Computed values

r2SCAN predicts that monoclinic CaLaY2S4 in P2/m, No. 10 has an EFG tensor eigenvalue Vzz for Ca of -0.28 ×10²¹ V/m², an asymmetry parameter of the electric field gradient at Ca of 0.17, a Ca quadrupolar coupling constant CQ (absolute value) of 0.277 MHz, a frequency of the uppermost Ca NQR line of 0.059 MHz, an EFG tensor eigenvalue Vzz for La of -1.56 ×10²¹ V/m² and an asymmetry parameter of the electric field gradient at La of 0.44.

HSE06, corrected for spin-orbit coupling predicts that orthorhombic ZnSb in Pbca has a calculated band gap of 0.60 eV. Experiment gives it a band gap of 0.56 eV (298 K, from conductivity slope or optical absorption edge, not stated which).

r2SCAN gives the (La_Hf + Mg_Hf) complex in monoclinic hafnium(IV) oxide in P21/c, No. 14 (remark: the host may rearrange around La_Hf–Mg_Hf(-1)) a (-1/-3) thermodynamic transition level above the valence band edge of 1.08 eV.

r2SCAN+U gives NaVO(PO4) in P21/c an avg. spin mag. moment per V (own + induced) of 1 μB.

r2SCAN predicts that CuSeF in P-1 (wavelength: 633, thickness: 10) has a minimum plasma energy over polarizations of 1.40 eV, a principal plasma energy ratio ħω_p,mid/ħω_p,max of 0.90, an optical reflectance for 633 nm light of 32 %, a −ε1/ε2 at 633 nm of 0.18, a L* of 56 and an a* of 8.

HSE06 gives RbUTiTe5 in Pmma a calculated band gap of 0.00 eV.

r2SCAN+rVV10 predicts that C20H28N6O6 in P-1 has a 11 component of the elastic stiffness tensor in Voigt notation of 29.0 GPa, a 12 component of the elastic stiffness tensor in Voigt notation of 8.4 GPa, a 13 component of the elastic stiffness tensor in Voigt notation of 14.9 GPa, a 22 component of the elastic stiffness tensor in Voigt notation of 19.6 GPa, a 23 component of the elastic stiffness tensor in Voigt notation of 11.1 GPa and a 33 component of the elastic stiffness tensor in Voigt notation of 26.4 GPa.

r2SCAN gives the (110) surface of MgP2O6 in C2/c (ending in O over MgO) a specific surface energy of 0.63 J/m2.

r2SCAN+rVV10 gives triclinic C10H14LiN5O3 in P-1, No. 2 an EFG tensor eigenvalue Vzz for Li of -0.057 ×10²¹ V/m², an asymmetry parameter of the electric field gradient at Li of 0.82, a Li quadrupolar coupling constant CQ (absolute value) of 0.055 MHz and a frequency of the uppermost Li NQR line of 0.031 MHz.

r2SCAN+DMFT at 600 K with a fixed double counting predicts that BaCoZnAs2 in I-4m2 (double counting: fixed, bands: r2scan, kelvin: 600) has a magnetic-ion character at the poorer band edge in DMFT, set to 0 if gapless or if a wide band determines the gap of 0.00 %.

r2SCAN gives orthorhombic LaMg6Ag6 in Immm, No. 71 a dNN(Ag–Ag) of 2.77 Å, a shortest Mg–Ag bond length of 2.82 Å, a dNN(Mg–Mg) of 2.98 Å and a shortest La–Mg bond length of 3.32 Å.

r2SCAN predicts that orthorhombic Y6Au2Zn in Immm, No. 71 has a total DOS at the Fermi energy calculated with SOC of 0.82 per eV per atom.

r2SCAN+rVV10 predicts that the V2GaC(0001) [P63/mmc]/Pd5B2(201) [C2/c] interface has an ideal work of separation of 4.61 J/m2, a shortest film–substrate distance of 2.22 Å and a junction contact potential of -0.04 eV.

r2SCAN gives V_Si[0] in sillenite-type bismuth silicon oxide (Si-rich) a formation energy without structural relaxation of 15.32 eV and a total moment difference (final − initial) of 2 μB.

Boltzmann equation in PET-MAD, on a structure that the potential relaxed and DFT didn't gives tetragonal RbMg4As3 in P4/mmm, No. 123 (temperature: 300) an off-diagonal share of the lattice thermal conductivity at room temperature in an MLIP-based BTE calculation of 5.04 %, a four-phonon scattering fraction for heat-carrying phonons at room temperature (BTE, MLIP) of 9.3 %, a Λ at κ_cum/κL = 0.5 (MLP-based phonon BTE, 300 K) of 9.0 nm, a lattice thermal conductivity κa at room temperature (Boltzmann transport, ML potential) of 3.33 W/(m·K), a lattice thermal conductivity along the b axis at room temperature from the Boltzmann transport equation with a machine-learning potential of 3.33 W/(m·K) and a lattice thermal conductivity along [001] at room temperature obtained by solving the BTE with MLIP force constants of 0.78 W/(m·K).

r2SCAN gives orthorhombic Sc6Ru5Ga in Immm, No. 71 a maximum ρλ over the transport axes of 20.4 ×10⁻¹⁶ Ω m².

r2SCAN predicts that CeFe2Al8 in Pbam has a Ce 5d electron count per atom (filled states) of 2.5, an occupied Ce 5d band center relative to the Fermi level of -2.84 eV, a Ce 4f electron count per atom (filled states) of 1.2, an occupied Ce 4f band center relative to the Fermi level of -0.44 eV, a Fe 3d electron count per atom (filled states) of 7.1 and an occupied Fe 3d band center relative to the Fermi level of -2.04 eV.

PBEsol gives monoclinic Cd2SnSe2Te in C2/m, No. 12 (remark: doubtful: it relaxed to a cell whose proportions differ from the given one's by over 8%) a volume of 25.2 Å^3/atom.

PBEsol on HSE06 bands + SOC gives cubic magnesium monosulfide in F-43m, No. 216 an orientation-averaged electron mobility at room temperature of 237.7 cm2/V·s.

r2SCAN+DMFT at 600 K with a fixed double counting predicts that tetragonal Sc4FeAl3 in P4/mmm, No. 123 (double counting: fixed, bands: r2scan, kelvin: 600) has a magnetic-ion character at the poorer band edge in DMFT, set to 0 if gapless or if a wide band determines the gap of 0.00 % and a mean long-time local moment on iron in dynamical mean-field theory of 0.35 μB.

r2SCAN+rVV10 and r2SCAN predicts that Sr(OH)2·H2O in Pmc21 has a 11 component of the elastic stiffness tensor in Voigt notation of 124 GPa, a 12 component of the elastic stiffness tensor in Voigt notation of 39.0 GPa, a 13 component of the elastic stiffness tensor in Voigt notation of 40.7 GPa, a 22 component of the elastic stiffness tensor in Voigt notation of 74.3 GPa, a 23 component of the elastic stiffness tensor in Voigt notation of 37.2 GPa and a 33 component of the elastic stiffness tensor in Voigt notation of 67.0 GPa.

r2SCAN predicts that monoclinic TaW4Pt7 in C2, No. 5 has a mass density of 20.44 g/cm^3, an energy of cohesion of 6.99 eV atom⁻¹ and a Fermi-level density of states of 0.619 per eV per atom.

r2SCAN+D4 predicts that orthorhombic Al4NAs3 in Amm2, No. 38 has a calculated band gap of 0.00 eV.

r2SCAN gives orthorhombic CaRhGe2 in Cmcm, No. 63 a spectral width of the indefinite-permittivity range of 0.00 eV and an absorptive part ε2 of the interband dielectric function averaged from 800 to 2500 nm of 27.